rVV10 run on CaFe4Sb12 (Im-3) finished: total magnetic moment = 1.97 μB/formula unit
r2SCAN run on Mn2Co4Al3In3 (I4/mmm) (remark: doubtful: two programs disagree under PBEsol; another spin order may be lower) finished: total magnetic moment = 9.87 μB/formula unit
LAK run on potassium ferrite (Pbca, #61) (remark: in its own antiferromagnetic order) finished: total magnetic moment = 0.00 μB/formula unit
r2SCAN run on zinc orthovanadate (Imm2, #44) finished: total magnetic moment = 0.00 μB/formula unit
r²SCAN+U run on DyYFe2O6 (Pmc21, #26) (remark: 4f moments left out) finished: total magnetic moment = 0.00 μB/formula unit
LDA (VWN) run on CeCo2Ge2 (I4/mmm, #139) finished: total magnetic moment = 0.00 μB/formula unit
rVV10 run on UAu2Si2 (P4/nmm) (remark: not the ground state) finished: total magnetic moment = 2.60 μB/formula unit
HSE06 run on CeRuBiO (P4/nmm) (remark: another spin order may be lower) finished: total magnetic moment = 1.03 μB/formula unit